First-principles data

We ran HSE06 on CaTiN<sub>2</sub> (No. 141) and found that its volume of the conventional unit cell (16 atoms) is 185.4 Å³ and its volume per atom is 11.59 Å³.